Computed values

compound & symmetry & system & functional & remark & result \\
\hline
monoclinic Ba$_3$S$_7$Sb$_2$ & C2/c & temperature: 300 K & r2SCAN+rVV10 & - & cubic anharmonicity of the forces at classical thermal amplitudes as a percentage of the harmonic term 21; four-phonon share of heat-carrying phonon scattering in per cent 5; coherence contribution to lattice thermal conductivity in percent 17 \\
hexagonal AsNa$_3$Sb$_2$Sr$_3$ & P$\bar{6}$2m & P = 6 GPa & vdW-DF2 & without LO-TO splitting & maximum zone-center phonon frequency (no LO-TO splitting) 225 cm⁻¹ \\
trigonal Re$_2$S$_3$Te$_5$Ti$_2$ & P3m1 & - & rVV10 & - & D$_{calc}$ 6.906 g/cc; mean nearest-neighbour distance 2.639 angstrom; a-axis lattice constant 3.566 angstrom; cell length c 26.26 angstrom; mean Ti-site bond distance (CN = 6) 2.708 angstrom \\
monoclinic Hg$_8$Mo$_3$O$_{13}$ & P2/c & - & r2SCAN+rVV10 & - & bulk modulus B 49 GPa \\
CdI2-type VBr2 & P-3m1 & sheet, 1 layer & rVV10 & not the ground state & maximum site-projected spin moment 2.688 Bohr magnetons \\
monoclinic Ag$_2$CuO$_6$Se$_2$ & C2/m & - & r2SCAN+U+rVV10 & - & computed lowest direct bandgap 1.49 eV \\
cubic AgIrSc$_4$ & F$\bar{4}$3m & - & DFT (r2SCAN) & - & DOS at E$_F$ with SOC 0.87 per eV per atom \\
Sc3Co2Pt & P4/mmm & - & DFT (r2SCAN) & - & Co spin moment magnitude (with SOC) 1.32 Bohr magnetons; total m$_s$ (with SOC) 0.99 μB per formula unit \\
trigonal Cl$_6$KLiSn & P$\bar{3}$1c & - & hybrid DFT (HSE06) & - & computed band gap 4.51 eV \\
triclinic C$_2$H$_9$FeNO$_7$P$_2$ & P$\bar{1}$ & - & r2SCAN+U+rVV10 & - & maximum spin moment within an atomic sphere 3.44 Bohr magnetons \\
orthorhombic Mg$_3$Pt$_5$ & Cmmm & - & DFT (r2SCAN) & - & magnetic moment per atom 0.00 μB/atom \\
tetragonal CoGa$_5$Y & P4/mmm & - & DFT (r2SCAN) & - & Co–Ga nearest-neighbor distance 2.45 angstrom; Y–Ga nearest-neighbor distance 2.96 angstrom \\
orthorhombic Fe$_5$Ir & Cmmm & - & r2SCAN + SOC & - & spin magnetization μ₀M 2.31 T \\
monoclinic Cr$_3$MgO$_{13}$P$_3$ & P2$_1$/m & - & r2SCAN+U & - & computed band gap 1.83 eV \\
Cs3Na3MnCl8 & R-3m & - & hybrid DFT (HSE06) & - & computed lowest direct bandgap 4.94 eV \\
hexagonal LaPPt & P6$_3$/mmc & - & DFT (r2SCAN) & - & occupation n_5d per La atom 2.0; occupied La 5d band center relative to the Fermi level -3.33 eV; occupation n_4f per La atom 0.2; occupied La 4f band center relative to the Fermi level -2.34 eV; occupation n_5d per Pt atom 8.9; occupied Pt 5d band center relative to the Fermi level -3.88 eV \\
monoclinic HO$_{24}$P$_7$Ta$_2$Tl$_2$ & P2$_1$/m & - & DFT (r2SCAN) & - & modulus of rigidity 19.8 GPa; E 49.5 GPa; Poisson ratio 0.25; D$_{calc}$ 4.42 g/cc; bulk modulus (K) 32.3 GPa; universal elastic anisotropy index 1.1 \\
Mo$_5$Si$_3$ (110)/trigonal GeO$_2$ (10$\bar{1}$1) interface & - & - & r2SCAN+rVV10 & - & minimum distance across the interface d$_{min}$ 2.20 angstrom; interface dipole potential -0.08 eV \\
rhombohedral Bi$_2$Cs$_2$K$_2$Zn & R$\bar{3}$m & - & r2SCAN+rVV10 & - & E above hull 20 meV atom⁻¹; cohesive energy E$_c$ 1.93 eV/atom; D$_{calc}$ 4.09 g/cc; spin-orbit-corrected formation energy per atom -0.470 eV/atom \\
tetragonal Cl$_2$Cs$_2$CuF$_4$ & I4/mmm & - & r2SCAN shifted to the HSE06 gap & - & computed onset energy in excess of the band gap E$_g$ 0.90 eV; direct absorption edge (α = 10 μm⁻¹) 3.82 eV; direct contribution to the absorption coefficient at 589 nm 0.00 per μm; ideal solar cell efficiency for a 0.5 μm thick absorber with direct absorption only 0.7 % \\
monoclinic Ba$_4$F$_2$O$_3$ & C2/m & - & r2SCAN shifted to the HSE06 gap & - & refractive index in the long-wavelength limit 1.73; ion-clamped dielectric constant 3.00; index of refraction at 589 nm 1.76; zero-frequency electronic birefringence Δn(0) 0.016; birefringence at 589 nm 0.014; V-number 33 \\
Ti3Pt & Pm-3n & - & hybrid DFT (HSE06) & - & mean density of states in a window of roughly ±0.2 eV centred on E$_F$ 0.889 states/eV per atom \\
monoclinic O$_{12}$SnV$_4$ & C2 & - & DFT (r2SCAN) & - & dimensionless Fröhlich coupling strength for electrons 5.92; hole–LO-phonon Fröhlich coupling α$_h$ 5.19; effective longitudinal optical phonon frequency 72 meV \\
rhombohedral BiRbSTe & R3m & - & DFT (LDA) & - & C$_{33}$ 61.17 GPa; C$_{44}$ 26.67 GPa; Hill-averaged Poisson ratio 0.275; speed of sound (longitudinal, polycrystalline) 3.364 km/s; polycrystalline transverse sound velocity 1.873 km/s; θ$_D$ from the mean sound velocity 196.1 K \\